Cd2PdIn in F-43m, No. 216 by MACE-MPA-0 (machine-learned potential) → cell volume V 318.1 Å³, number of formula units Z 4
CdZn4S4Se in I-4m2, No. 119 by SCAN+rVV10 → cell volume V 417.6 Å³, number of formula units Z 2
HoCrO4Br in C2/m, No. 12 by r²SCAN+rVV10 → volume of the conventional unit cell (28 atoms) 449.1 Å³
Li2YSbTeSe3 in Pm, No. 6 by r2SCAN → volume of the conventional unit cell (8 atoms) 199.0 Å³, volume per atom 24.87 Å³
Pd2MnGa in Fm-3m, No. 225 by MACE-MPA-0 (machine-learned potential) → cell volume V (Z = 4) 239.3 Å³
CuInS2 in P3m1, No. 156 by WC → unit-cell volume (4 atoms) 84.57 Å³
In2GeSiO7 in Cm by SevenNet-l3i5 (machine-learned potential) → unit cell volume 284.0 Å³, number of atoms in the cell 22
SiO2 in P-421m, No. 113 by r2SCAN → volume of the conventional unit cell 585.6 Å³, number of formula units Z 10